Formula  Symmetry  Functional  D(E<sub>F</sub>) [per eV per atom]
Y4Mg5Zr  P4/mmm  DFT-r2SCAN  0.84
trigonal LaScPd<sub>2</sub>Zn<sub>2</sub>  P-3m1  DFT-r2SCAN  0.77
monoclinic YScC  C2/m  r2SCAN+rVV10  0.46
orthorhombic Sr<sub>2</sub>NiRuIn<sub>4</sub>  Amm2  DFT-r2SCAN  0.59
tetragonal Y<sub>2</sub>Ni<sub>4</sub>InGa<sub>3</sub>  P-4m2  DFT-r2SCAN  0.71
orthorhombic CsRbAgF<sub>4</sub>  Cmcm  DFT-r2SCAN  0.092
CuAgZn6  P-6m2  DFT-r2SCAN  0.21
monoclinic Ti<sub>2</sub>TaNb<sub>8</sub>  C2/m  DFT-r2SCAN  1.43
orthorhombic Sr<sub>3</sub>PdIn<sub>2</sub>  Pnma  DFT-r2SCAN  0.76
monoclinic Rb<sub>2</sub>Pa<sub>2</sub>PuTe<sub>6</sub>  C2/m  r2SCAN+rVV10  0.52
hexagonal LaScGe<sub>3</sub>  P6<sub>3</sub>/mmc  DFT-r2SCAN  0.51
orthorhombic CaNi<sub>2</sub>O<sub>4</sub>  Pnma  r2SCAN+U  0.28
monoclinic BaCaNi  P2<sub>1</sub>/m  r2SCAN+rVV10  0.57
rhombohedral Sr<sub>2</sub>Pd<sub>3</sub>Si  R-3m  DFT-r2SCAN  0.41
monoclinic YSc<sub>5</sub>S<sub>6</sub>  C2/m  DFT-r2SCAN  0.49
hexagonal Sc<sub>2</sub>Mg<sub>2</sub>InGa  P-6m2  DFT-r2SCAN  0.62
tetragonal ScHfRuAl  P4mm  DFT-r2SCAN  0.33
orthorhombic ZrNiSi<sub>2</sub>  Immm  DFT-r2SCAN  0.28
CaZr4S8  C2/m  DFT-r2SCAN  0.40
orthorhombic HfRh<sub>6</sub>In<sub>5</sub>  Cmmm  DFT-r2SCAN  0.30
Pt6AgSn  P4/mmm  DFT-r2SCAN  1.03
monoclinic CaTi<sub>2</sub>S<sub>4</sub>  C2/m  DFT-r2SCAN  0.23
orthorhombic Mg<sub>2</sub>AuZn  Cmcm  DFT-r2SCAN  0.24
trigonal Ag<sub>7</sub>Au<sub>3</sub>Sb  P3m1  DFT-r2SCAN  0.29
Co5Ga  C2/m  DFT-r2SCAN  0.74
orthorhombic Zr<sub>5</sub>Ge<sub>2</sub>Si<sub>2</sub>  Cmce  DFT-r2SCAN  0.62
tetragonal Sc<sub>5</sub>IrGa<sub>4</sub>  P4/mmm  DFT-r2SCAN  0.44
Re3Tc  P63/mmc  DFT-r2SCAN  0.78
orthorhombic Y<sub>2</sub>Ir<sub>3</sub>Pd<sub>2</sub>B<sub>4</sub>  Fmmm  DFT-r2SCAN  0.42
monoclinic Y<sub>6</sub>PtAs<sub>2</sub>Se<sub>3</sub>  C2/m  DFT-r2SCAN  0.48
monoclinic La<sub>2</sub>GaSn<sub>2</sub>  C2/m  DFT-r2SCAN  0.17
rhombohedral Hf<sub>2</sub>ZrV<sub>9</sub>  R-3m  DFT-r2SCAN  1.13